Simulation summary

B2 ScAg [Pm-3m] was studied in DFT-LDA (remark: doubtful), where its G_VRH equals 34.49 GPa, its Young's modulus E in the Hill approximation equals 93.05 GPa, its Poisson's ratio from the Hill-averaged bulk and shear moduli equals 0.349, its polycrystalline longitudinal elastic wave velocity v_l equals 4.668 km s⁻¹, its S-wave velocity of the polycrystalline material equals 2.248 km s⁻¹ and its Debye temperature Θ_D from the average sound velocity equals 284.0 K.